Crystal	Space group	Method	Result
ordered GaP₀.₅Sb₀.₅	#46	DFT (r2SCAN)	unit cell volume 779.5 Å³; number of atoms in the cell 32
Sc3Ru2Tl	P4/mmm	DFT-PBEsol	unit cell volume 108.0 Å³; number of atoms in the cell 6
TaNb3C4	Pm-3m	r²SCAN+SOC	unit cell volume 89.72 Å³; number of atoms in the cell 8
HfTi₂C	#194	hybrid DFT (HSE06)	unit cell volume (Z = 2) 122.0 Å³; volume per atom 15.26 Å³
RhMnGe	#46	DFT (r2SCAN)	unit cell volume (Z = 12) 529.9 Å³
C7H3N2NaO6	P3121	r²SCAN+rVV10	unit cell volume 615.0 Å³; number of atoms in the cell 57
Ba3Mo2O6N2	R-3m	DFT (r2SCAN)	unit cell volume (hexagonal axes, 39 atoms) 665.7 Å³
Ga₆Sr	#123	optPBE-vdW	unit cell volume 155.0 Å³; number of atoms in the cell 7